Ag2HgSnSeS3 (Cm), V_S, 4b site (0.36, 0.26, 0.24), under growth conditions most favorable to the defect by r2SCAN+rVV10 with HSE06 band edges (remark: further charges may be stable) => ΔH_f (E_F = E_VBM + E_g/2) 1.25 eV
CaPd2F6 (C2/c) by HSE06 => calculated smallest direct gap 2.73 eV, calculated E_g^SOC 2.70 eV